First-principles data

With TASK, we obtain for CoAgInSe3 (space group Cm) (remark: not the ground state) a net moment per formula unit of 3.00 μB.
Calculations on Co2Ni3Cu2 (space group Cm) with DFT-PBEsol (remark: another spin order may be lower) yield a net moment per formula unit of 4.76 μB.
Calculations on Lu2Y2Zr3N8 (space group P41212) with DFT-HSE06 yield a net moment per formula unit of 0.00 μB.
With DFT-PBEsol, we obtain for TiTaFePt (space group F-43m) (remark: another spin order may be lower) a net moment per formula unit of 1.21 μB.
With r2SCAN+rVV10, we obtain for Mg2Mn2S3Se (space group R3m) (remark: not the ground state) a net moment per formula unit of 10.0 μB.